## Ba2AgIn4Sn3 in No. 115
r2SCAN results
In 5p orbital occupancy per atom: 2.2
centroid of the occupied In 5p PDOS (E_F = 0): -3.21 eV
Sn 5s orbital occupancy per atom: 1.4
centroid of the occupied Sn 5s PDOS (E_F = 0): -7.68 eV
Sn 5p orbital occupancy per atom: 3.0
centroid of the occupied Sn 5p PDOS (E_F = 0): -3.07 eV

## CaPdO(AsO4) in P-1
r2SCAN results
O 2p orbital occupancy per atom: 5.0
band center ε_2p − E_VBM of occupied O states: -3.84 eV

## MgGaGe in No. 166
r2SCAN results
Ge 4p orbital occupancy per atom: 3.5
centroid of the occupied Ge 4p PDOS (E_F = 0): -3.50 eV

## BaSr3Au in No. 221
r2SCAN results
Ba 5p orbital occupancy per atom: 6.0
centroid of the occupied Ba 5p PDOS (E_F = 0): -14.95 eV
Au 5d orbital occupancy per atom: 9.9
centroid of the occupied Au 5d PDOS (E_F = 0): -4.95 eV

## MgAg2Ga4 in No. 44
r2SCAN results
Ag 4d orbital occupancy per atom: 9.8
centroid of the occupied Ag 4d PDOS (E_F = 0): -5.40 eV
Ga 4s orbital occupancy per atom: 1.3
centroid of the occupied Ga 4s PDOS (E_F = 0): -6.06 eV
Ga 4p orbital occupancy per atom: 2.3
centroid of the occupied Ga 4p PDOS (E_F = 0): -3.53 eV

## Ca2Pt2Ge3 in Cmcm
r2SCAN results
Pt 5d orbital occupancy per atom: 9.1
centroid of the occupied Pt 5d PDOS (E_F = 0): -3.46 eV
Ge 4s orbital occupancy per atom: 1.5
centroid of the occupied Ge 4s PDOS (E_F = 0): -9.05 eV
Ge 4p orbital occupancy per atom: 3.2
centroid of the occupied Ge 4p PDOS (E_F = 0): -3.33 eV

## YOs2Si2 in No. 139
r2SCAN results
Y 4d orbital occupancy per atom: 2.0
centroid of the occupied Y 4d PDOS (E_F = 0): -2.85 eV
Os 5d orbital occupancy per atom: 7.3
centroid of the occupied Os 5d PDOS (E_F = 0): -2.68 eV
Si 3p orbital occupancy per atom: 2.8
centroid of the occupied Si 3p PDOS (E_F = 0): -4.00 eV

## Gd2AlSiI2 in No. 156
r2SCAN+rVV10 results
I 5p orbital occupancy per atom: 5.2
centroid of the occupied I 5p PDOS (E_F = 0): -3.91 eV